First-principles data

1. Ca5Zn3 (space group P4/mmm): r²SCAN C11 52.6 GPa, C12 17.2 GPa, C13 17.7 GPa, C33 43.6 GPa, C44 20.9 GPa, C66 23.5 GPa
2. YMo2Si2C (space group P4/mmm): r²SCAN C11 411 GPa, C12 86.4 GPa, C13 98.0 GPa, C33 299 GPa, C44 71.5 GPa, C66 56.2 GPa
3. CuZn2SbSe4 (space group I-42m): r2SCAN+rVV10 (remark: elastically unstable) C11 70.1 GPa, C12 50.9 GPa, C13 54.1 GPa, C33 73.5 GPa, C44 -36.6 GPa, C66 7.7 GPa
4. Ti2Ni2Ga (space group P4/mbm): r²SCAN C11 250 GPa, C12 128 GPa, C13 121 GPa, C33 241 GPa, C44 82.3 GPa, C66 84.8 GPa
5. Sc2Ti4O9 (space group Cc): r2SCAN+U and HSE06 C44 86.6 GPa, C55 78.0 GPa, C66 75.1 GPa, C15 1.1 GPa, C25 5.5 GPa, C35 4.4 GPa
6. CaYBiSe4 (space group P2/m): r2SCAN+rVV10 C44 27.8 GPa, C55 36.4 GPa, C66 31.0 GPa, C15 -15.9 GPa, C25 8.7 GPa, C35 -2.3 GPa
7. Mg3RuPd2Ga3 (space group P-62m): r²SCAN C11 175 GPa, C12 91.1 GPa, C13 79.6 GPa, C33 121 GPa, C44 50.1 GPa
8. SnI2O6F2 (space group P21): r2SCAN+rVV10 C46 1.6 GPa